DFT results

## K₃Ca₂UO₆ (space group C2/m, monoclinic), at a temperature of 600 K
r²SCAN+U results
median mean free path Λ of thermal energy carriers: 12 nm
median group velocity of heat-carrying phonons: 2.9 km/s
median lifetime of heat-carrying phonons: 4.0 ps

## CuPt-ordered GaAs₀.₅P₀.₅, at a temperature of 600 K
r2SCAN results
median mean free path Λ of thermal energy carriers: 150 nm
median group velocity of heat-carrying phonons: 2.9 km/s
median lifetime of heat-carrying phonons: 49 ps

## SrFe(PO4)F2 (space group P21/c), at 300 K
r²SCAN+U results
median mean free path Λ of thermal energy carriers: 1.8 nm
median group velocity of heat-carrying phonons: 1.9 km/s
median lifetime of heat-carrying phonons: 1.2 ps

## KNiIO6 (space group P312), at 300 K
r2SCAN results
median mean free path Λ of thermal energy carriers: 26 nm
median group velocity of heat-carrying phonons: 3.0 km/s
median lifetime of heat-carrying phonons: 8.7 ps

## BaMg₃(P₂O₇)₂ (space group P2₁/c, monoclinic), at a temperature of 300 K
r2SCAN results
median mean free path Λ of thermal energy carriers: 38 nm
median group velocity of heat-carrying phonons: 3.4 km/s
median lifetime of heat-carrying phonons: 10 ps

## barium aluminum niobate (space group Fm3̄m, cubic), at a temperature of 300 K
r2SCAN results
median mean free path Λ of thermal energy carriers: 43 nm
median group velocity of heat-carrying phonons: 3.6 km/s
median lifetime of heat-carrying phonons: 10 ps

## Cr2VSe4 (space group C2/m), at 600 K
r2SCAN results
median mean free path Λ of thermal energy carriers: 19 nm
median group velocity of heat-carrying phonons: 2.4 km/s
median lifetime of heat-carrying phonons: 7.5 ps

## Ag₃GeP₇ (space group P2₁/m, monoclinic), at a temperature of 600 K
r2SCAN results
median mean free path Λ of thermal energy carriers: 24 nm
median group velocity of heat-carrying phonons: 2.5 km/s
median lifetime of heat-carrying phonons: 9.7 ps

## La₂MgPtO₆ (space group R3̄, rhombohedral), at a temperature of 300 K
r2SCAN results
median mean free path Λ of thermal energy carriers: 1.9 nm
median group velocity of heat-carrying phonons: 2.2 km/s
median lifetime of heat-carrying phonons: 1.1 ps

## Na₃BiMg₂O₆ (space group C2/m, monoclinic), at a temperature of 600 K
r2SCAN results
median mean free path Λ of thermal energy carriers: 12 nm
median group velocity of heat-carrying phonons: 3.3 km/s
median lifetime of heat-carrying phonons: 3.3 ps

## Ba2SeS (space group R-3m), at 300 K
r²SCAN+rVV10 results
median mean free path Λ of thermal energy carriers: 33 nm
median group velocity of heat-carrying phonons: 1.9 km/s
median lifetime of heat-carrying phonons: 17 ps

## Fe₃OF₅ (space group C2/m, monoclinic), at a temperature of 600 K
r²SCAN+U results
median mean free path Λ of thermal energy carriers: 8.2 nm
median group velocity of heat-carrying phonons: 2.9 km/s
median lifetime of heat-carrying phonons: 2.5 ps

## SrBiO₂F (space group P2₁/m, monoclinic), at a temperature of 300 K
r2SCAN results
median mean free path Λ of thermal energy carriers: 17 nm
median group velocity of heat-carrying phonons: 2.0 km/s
median lifetime of heat-carrying phonons: 10 ps

## SrHgO₂ (space group R3̄m, rhombohedral), at a temperature of 600 K
r2SCAN results
median mean free path Λ of thermal energy carriers: 30 nm
median group velocity of heat-carrying phonons: 2.1 km/s
median lifetime of heat-carrying phonons: 15 ps

## strontium orthogermanate (space group I4/mmm, tetragonal), at a temperature of 600 K
r2SCAN results
median mean free path Λ of thermal energy carriers: 18 nm
median group velocity of heat-carrying phonons: 3.5 km/s
median lifetime of heat-carrying phonons: 4.7 ps

## ZnMnGa₄Se₈ (space group C2, monoclinic), at a temperature of 300 K
r²SCAN+rVV10 results
median mean free path Λ of thermal energy carriers: 96 nm
median group velocity of heat-carrying phonons: 2.0 km/s
median lifetime of heat-carrying phonons: 45 ps

## Ba₆Lu₂W₃O₁₈ (space group R3̄m, rhombohedral), at a temperature of 600 K
r2SCAN results
median mean free path Λ of thermal energy carriers: 6.5 nm
median group velocity of heat-carrying phonons: 2.3 km/s
median lifetime of heat-carrying phonons: 2.7 ps

## Sr₂Ga₂S₅ (space group Pbca, orthorhombic), at a temperature of 600 K
r2SCAN results
median mean free path Λ of thermal energy carriers: 17 nm
median group velocity of heat-carrying phonons: 2.4 km/s
median lifetime of heat-carrying phonons: 6.5 ps

## Cu4TiTe4 (space group I-42m), at 600 K
r2SCAN results
median mean free path Λ of thermal energy carriers: 39 nm
median group velocity of heat-carrying phonons: 1.9 km/s
median lifetime of heat-carrying phonons: 20 ps

## Ca3PCl3 (space group Pm-3m), at 300 K
r²SCAN+rVV10 results
median mean free path Λ of thermal energy carriers: 10 nm
median group velocity of heat-carrying phonons: 3.0 km/s
median lifetime of heat-carrying phonons: 4.6 ps

## neodymium stannate (space group Fd3̄m, cubic), at a temperature of 600 K
r2SCAN results
median mean free path Λ of thermal energy carriers: 42 nm
median group velocity of heat-carrying phonons: 3.4 km/s
median lifetime of heat-carrying phonons: 12 ps

## 1T-vanadium(II) chloride, at a temperature of 300 K
r²SCAN+U+rVV10 results
median mean free path Λ of thermal energy carriers: 36 nm
median group velocity of heat-carrying phonons: 2.7 km/s
median lifetime of heat-carrying phonons: 11 ps

## brownmillerite Sr₂In₂O₅, at a temperature of 300 K
r2SCAN results
median mean free path Λ of thermal energy carriers: 28 nm
median group velocity of heat-carrying phonons: 2.6 km/s
median lifetime of heat-carrying phonons: 9.4 ps

## aluminum fluoride (space group Im3̄, cubic), at a temperature of 600 K
r2SCAN results
median mean free path Λ of thermal energy carriers: 3.5 nm
median group velocity of heat-carrying phonons: 3.5 km/s
median lifetime of heat-carrying phonons: 1.2 ps

## Al₂(CN₂)₃ (space group R3̄c, rhombohedral), at a temperature of 600 K
r2SCAN results
median mean free path Λ of thermal energy carriers: 10 nm
median group velocity of heat-carrying phonons: 4.2 km/s
median lifetime of heat-carrying phonons: 2.0 ps

## Sr₃Ta₂O₈ (space group C2/c, monoclinic), at a temperature of 600 K
r2SCAN results
median mean free path Λ of thermal energy carriers: 25 nm
median group velocity of heat-carrying phonons: 2.5 km/s
median lifetime of heat-carrying phonons: 7.5 ps

## Ba₂WO₅ (space group Pnma, orthorhombic), at a temperature of 300 K
r2SCAN results
median mean free path Λ of thermal energy carriers: 4.8 nm
median group velocity of heat-carrying phonons: 2.1 km/s
median lifetime of heat-carrying phonons: 3.0 ps

## SrCaYRuO₆ (space group Pc, monoclinic), at a temperature of 300 K
r2SCAN results
median mean free path Λ of thermal energy carriers: 32 nm
median group velocity of heat-carrying phonons: 3.5 km/s
median lifetime of heat-carrying phonons: 7.1 ps

## Ca2SiB2O7 (space group P-421m), at 300 K
r2SCAN results
median mean free path Λ of thermal energy carriers: 49 nm
median group velocity of heat-carrying phonons: 4.9 km/s
median lifetime of heat-carrying phonons: 8.8 ps

## SrBi₆O₄(PO₄)₄ (space group P1̄, triclinic), at a temperature of 300 K
r2SCAN results
median mean free path Λ of thermal energy carriers: 12 nm
median group velocity of heat-carrying phonons: 1.9 km/s
median lifetime of heat-carrying phonons: 5.8 ps

## GeIrSe (space group P2₁, monoclinic), at a temperature of 600 K
r2SCAN results
median mean free path Λ of thermal energy carriers: 47 nm
median group velocity of heat-carrying phonons: 2.7 km/s
median lifetime of heat-carrying phonons: 16 ps

## AgScHfS4 (space group Imma), at 300 K
r2SCAN results
median mean free path Λ of thermal energy carriers: 46 nm
median group velocity of heat-carrying phonons: 2.0 km/s
median lifetime of heat-carrying phonons: 21 ps